DFT results

When NpO6Y2 (Immm) is calculated with r2SCAN+rVV10, the r2SCAN BTE mean free path Λ_50 at 50% thermal conductivity accumulation at 300 K is 39.1 nm and the fractional four-phonon contribution to the inverse lifetime of heat-carrying phonons at 300 K from Boltzmann transport theory at the r2SCAN level is 3.3 %.
When In2SiZr3 (P4/mmm) is calculated with LDA, the density of electronic states g(E) within roughly 0.2 eV on either side of the Fermi level is 0.575 states/eV per atom.
When full-Heusler Co2MnSi is calculated with r²SCAN, the unscreened free-electron (Drude) plasma energy is 4.89 eV, the opaque-surface solar absorptance α_sol is 52 %, the visible light transmission (VLT) through a 10 nm film is 35 % and the average imaginary part of the interband relative permittivity (800–2500 nm) is 12.
We ran r²SCAN on Ca3O9Sc4 (R3) and found that its softest optical mode frequency at q = 0 (negative if unstable) is 129.1 cm-1, its direction-averaged optical dielectric constant is 3.957, its mean long-wavelength refractive index is 1.989 and its birefringence (n_e − n_o) is 0.032.
When AgH2K (R3m) is calculated with LDA, the softest optical mode frequency at q = 0 (negative if unstable) is -543.9 cm-1, the direction-averaged optical dielectric constant is 7.410 and the mean long-wavelength refractive index is 2.722.
We ran r2SCAN+rVV10 on the Au(111) (Fm-3m)/GaSe(0001) (P-6m2) interface and found that its closest atomic contact across the interface is 3.17 Å and its dipole potential step across the interface is 0.941 eV.
We ran r²SCAN on Ag6ZnAl (P-6m2) and found that its ε_1 at 633 nm is -19 and its ε_2 at 633 nm is 6.0.
When electrons in SrPt4P6 (C2/c) is calculated with HSE06+SOC, the thermoelectric power (TEP) at 900 K with doping of 1e+18 per cubic centimetre is -401 μV/K, the thermoelectric power (TEP) at 900 K with doping of 1e+19 per cubic centimetre is -376 μV/K, the thermoelectric power (TEP) at 900 K with doping of 1e+20 per cubic centimetre is -198 μV/K and the thermoelectric power (TEP) at 900 K with doping of 1e+21 per cubic centimetre is -72 μV/K.
When In2La2PtRh3 (P3m1) is calculated with r²SCAN, the ΔE_f is -0.75 eV per atom.
When the TmTl(110) (Pm-3m)/CoSi2(110) (Fm-3m) interface is calculated with r2SCAN+rVV10, the work of separation is 3.06 J m-2, the closest atomic contact across the interface is 2.82 Å and the work function difference (TmTl minus CoSi2) is -1.18 eV.
When Ba5PtSe4 (I4/mmm) (at 600 K) is calculated with r2SCAN+rVV10, the phonon thermal conductivity is 1.8 W/m·K, the isotopically pure lattice thermal conductivity is 1.8 W/m·K, the phonon thermal conductivity κ_ph in grains of size 100 nm is 1.5 W/m·K, the phononic thermal diffusivity is 1.6 mm²/s, the volumetric specific heat at constant volume is 1.17 MJ/(m³ K) and the heat-capacity-weighted anharmonic linewidth-to-frequency ratio in percent is 3.2.
When C15H15FN2O2 (P-1) is calculated with r2SCAN+rVV10, the average volume per atom is 9.0 Å^3/atom.
When AlCrO3 (R-3) is calculated with r²SCAN, the Neel temperature is 197 K, the MFA critical temperature T_c is 406 K, the Weiss temperature is -406 K, the magnon band width is 73 meV, the max. magnon speed is 22 km s⁻¹ and the min. magnon speed is 7.0 km s⁻¹.
We ran Eliashberg theory (on r2SCAN's linear response, with PBEsol's spin-orbit correction) on ScHfN2 (R-3m) and found that its Sommerfeld coefficient γ (r2SCAN, SOC-corrected where applicable) is 2.95 mJ/(mol K²), its superconducting transition temperature from anisotropic Eliashberg theory in r2SCAN, including any correction for spin-orbit coupling is 1.5 K, its electron-phonon coupling constant λ is 0.44, its T_c (iso. Eliashberg, r2SCAN, incl. any SOC correction) is 1.3 K, its defect-free London length λ_L calculated with r2SCAN, including the spin-orbit correction if any is 35 nm and its intrinsic coherence length ξ_0 (r²SCAN, SOC-corrected where applicable) is 689 nm.
We ran HSE06 on AgGeO6Te (C2/c) and found that its computed band gap is 2.08 eV.
We ran r²SCAN on the 193Ir Mössbauer effect in GaIr2Sc4Zn (R-3m) and found that its isomer shift at Ir nuclei with respect to a metallic Ir absorber is 1.72 mm/s.
We ran r2SCAN+rVV10 with the gap of G0W0@r2SCAN, with independent particles on CdHgSTe (I2_12_12_1) (gap: G0W0, wavelength: 1550, height: 310) and found that its maximum refractive index over all polarization directions at a wavelength of 1550 nm is 3.18.
We ran r²SCAN on Au4Ba2InSi3 (P-4m2) and found that its shortest Au–Si distance is 2.55 Å, its shortest Au–In distance is 2.76 Å and its shortest Ba–Au distance is 3.46 Å.
When TlBaPuCl6 (P-31c) is calculated with r2SCAN+rVV10, the computed minimum vertical gap between the valence and conduction bands is 1.11 eV and the computed E_g^SOC is 0.96 eV.
When AgAuZr2 (P4/mmm) is calculated with HSE06 (remark: doubtful: it includes the strain energy of another functional's geometry), the ΔE_f is -0.19 eV per atom.
We ran r²SCAN on As2BaPd2 (I4/mmm) and found that its spectral width of the hyperbolic regime is 0.00 eV and its average imaginary part of the interband relative permittivity (800–2500 nm) is 18.
We ran r2SCAN+rVV10 with HSE06 band edges on I4/mmm TiH2(112) on F-43m SiGe(110) (remark: this method failed a lab check: a barrier's change between two metals on one substrate) and found that its n-type SBH is 0.95 eV and its p-type SBH is 0.06 eV.
We ran r²SCAN on a-Ti–Y–Mg–O (22.4 at.% Ti, 8.4 at.% Y, 5.9 at.% Mg and 63.3 at.% O) (remark: a learned potential made the glass) and found that its static k value is 22.944.
We ran TM on LiMgIr8Zn2Ga4 (I4/mmm) and found that its density of electronic states g(E) within roughly 0.4 eV on either side of the Fermi level is 0.442 states/eV per atom.